Calculated properties

Calculations on HgAl2S4 in Fd-3m with DFT (r2SCAN) yield a CBM effective mass of 0.16 m_0.